{"compound": "tetragonal NiPdCaP2", "space_group": "I-4m2, tetragonal", "method": "DFT (r2SCAN)", "conventional cell volume (Z = 2) [Å³]": 154.3, "volume per atom [Å³]": 15.43}
{"compound": "Cs4VSe4", "space_group": "P-421c", "method": "DFT (r2SCAN)", "unit cell volume (18 atoms) [Å³]": 745.0}
{"compound": "orthorhombic Sn4IrRhMg2", "space_group": "Amm2, orthorhombic", "method": "DFT (r2SCAN)", "unit cell volume [Å³]": 325.8, "number of atoms in the cell": 16}
{"compound": "orthorhombic Sn2CuPd5", "space_group": "Pmm2, orthorhombic", "method": "DFT-PBE", "volume of the conventional unit cell [Å³]": 129.2, "number of atoms in the cell": 8}
{"compound": "CuZn4As3", "space_group": "P-6m2", "method": "PET-OMat-S (machine-learned potential)", "unit-cell volume (8 atoms) [Å³]": 150.7}
{"compound": "orthorhombic Li2Na2Cs4TeSe3", "space_group": "Fmm2, orthorhombic", "method": "hybrid DFT (HSE06)", "cell volume [Å³]": 1609, "number of atoms in the cell": 48}
{"compound": "In2Ga2P3Sb", "space_group": "Cm", "method": "DFT (r2SCAN)", "conventional cell volume [Å³]": 401.8, "number of formula units Z": 2}
{"compound": "MnAl6Sn2", "space_group": "P-62m", "method": "DFT (LDA)", "cell volume (9 atoms) [Å³]": 159.0, "volume per atom [Å³]": 17.67}
{"compound": "orthorhombic GaAl2ScN4", "space_group": "Cmmm, orthorhombic", "method": "revTPSS", "cell volume V [Å³]": 152.3, "number of atoms in the cell": 16}
{"compound": "monoclinic Ir5Ta3Sc2", "space_group": "P21/m, monoclinic", "method": "DFT (r2SCAN)", "cell volume (80 atoms) [Å³]": 1301}
{"compound": "rhombohedral YLaCO", "space_group": "R3m, rhombohedral", "method": "DFT-PBE", "volume of the unit cell (hexagonal axes) [Å³]": 208.9, "number of atoms in the cell": 12}
{"compound": "orthorhombic NiLaC2", "space_group": "Amm2, orthorhombic", "method": "PET-OMat-S (machine-learned potential)", "unit-cell volume [Å³]": 111.6, "number of formula units Z": 2}
{"compound": "tetragonal ReMo3", "space_group": "P4/mmm, tetragonal", "method": "PET-OMat-S (machine-learned potential)", "unit cell volume (Z = 1) [Å³]": 62.43}
{"compound": "trigonal Mo2ZrS8", "space_group": "P-3m1, trigonal", "method": "HSE06+D3(BJ)", "conventional cell volume [Å³]": 261.0, "number of atoms in the cell": 11}
{"compound": "SnSiO4", "space_group": "P2", "method": "MACE-MPA-0 (machine-learned potential)", "unit cell volume [Å³]": 266.3, "number of formula units Z": 3, "volume per atom [Å³]": 14.79}
{"compound": "hexagonal Ni2SbSe2", "space_group": "P63/mmc, hexagonal", "method": "r2SCAN+rVV10", "unit-cell volume [Å³]": 180.5, "number of atoms in the cell": 10}
{"compound": "hexagonal HgS", "space_group": "P63mc, hexagonal", "method": "Stillinger-Weber (force field)", "cell volume [Å³]": 301.5, "number of atoms in the cell": 12, "volume per atom [Å³]": 25.13}
{"compound": "monoclinic Pt5Fe", "space_group": "C2/m, monoclinic", "method": "MEAM (force field)", "cell volume (12 atoms) [Å³]": 174.3}
{"compound": "monoclinic PtTi3Si4", "space_group": "Pm, monoclinic", "method": "PET-OMat-S (machine-learned potential)", "cell volume V (8 atoms) [Å³]": 119.8}
{"compound": "NbSeTe", "space_group": "P3m1", "method": "PBE+D3(BJ)", "unit cell volume [Å³]": 273.9, "number of formula units Z": 4}
{"compound": "Ru3PtPdNi", "space_group": "Pmm2", "method": "DFT-PBE", "volume of the unit cell (Z = 1) [Å³]": 83.38}
{"compound": "WSeF2", "space_group": "C2/c", "method": "r2SCAN+U+rVV10", "cell volume (64 atoms) [Å³]": 1124, "volume per atom [Å³]": 17.56}
{"compound": "MgCd3Pb2O8", "space_group": "R-3m", "method": "DFT (r2SCAN)", "unit cell volume (hexagonal axes) [Å³]": 586.5, "number of formula units Z": 3}
{"compound": "monoclinic InSc2Y3N6", "space_group": "C2/m, monoclinic", "method": "r2SCAN+D3(BJ)-ATM", "cell volume (24 atoms) [Å³]": 316.8}